crystal, space group, functional, "gain of the lowest order found, collinear or not, over the try's own [meV per magnetic atom]", gain of a non-collinear order with the crystal held [meV per magnetic atom], gain of a non-collinear order over the lowest collinear one [meV per magnetic atom], gain of a non-coplanar order over the lowest flat or collinear one [meV per magnetic atom], "lead of the lowest order, collinear or not, over parallel spins [meV per magnetic atom]", magnetisation with spins free to turn [T]
Fe7O8, P-1, r2SCAN+U, 1.5, 0.0, 0.0, 0.0, 43, 0.00
Cu₄V₃O₈, R3, r2SCAN+U, 0.0, 0.0, 0.0, 0.0, 0.0, 0.21